r2SCAN+rVV10 gives a film of CaZrO3 (010) [Pnma] on NiSi2 (110) [Fm-3m] (remark: it rests on a soft mode; this method missed its lab check) a cross-plane DC dielectric constant of the film of 47.3.
r2SCAN+rVV10 gives Fd-3m ZnGa2O4(100) on Pm-3m RuAl(100) (remark: this method missed its lab check) a cross-plane DC dielectric constant of the film of 10.5.
r2SCAN+rVV10 predicts that I-42d SiO2(001), distorted by relaxation, on Fm-3m NbN(100) (remark: this method missed its lab check) has a cross-plane DC dielectric constant of the film of 4.14.